Ba6HfO8 (Fm-3m) by r2SCAN → lowest Γ-point phonon frequency excluding acoustic modes (imaginary reported as negative) 25.44 cm^-1
AuCuZnAl (F-43m) by HSE06 → lowest Γ-point phonon frequency excluding acoustic modes (imaginary reported as negative) 97.44 cm^-1
PdAuCu<sub>2</sub> (R3m, No. 160) by r2SCAN → lowest Γ-point phonon frequency excluding acoustic modes (imaginary reported as negative) 55.48 cm^-1
Nb<sub>2</sub>WAl<sub>3</sub> (R-3m, No. 166) by SevenNet-l3i5 (machine-learned potential) → lowest Γ-point phonon frequency excluding acoustic modes (imaginary reported as negative) 85.89 cm^-1
WFe<sub>3</sub>Si<sub>2</sub> (P4/mmm, No. 123), ε = +1.5% along [100], all other strain components zero by HSE12 → lowest Γ-point phonon frequency excluding acoustic modes (imaginary reported as negative) 100.4 cm^-1
In<sub>5</sub>GaSe<sub>3</sub>S<sub>3</sub> (P3m1, No. 156) by HSE06+D3(BJ) → lowest Γ-point phonon frequency excluding acoustic modes (imaginary reported as negative) 18.93 cm^-1
CaMg3Se4 (Cm), at 2 GPa by r2SCAN → lowest Γ-point phonon frequency excluding acoustic modes (imaginary reported as negative) 67.65 cm^-1, mean clamped-ion dielectric constant 4.603, mean long-wavelength refractive index 2.146
Sr<sub>2</sub>BiSbO<sub>6</sub> (R-3, No. 148) by PBEsol → lowest Γ-point phonon frequency excluding acoustic modes (imaginary reported as negative) 75.49 cm^-1, mean clamped-ion dielectric constant 5.133, mean long-wavelength refractive index 2.266, birefringence Δn (n<sub>e</sub> − n<sub>o</sub>) -0.101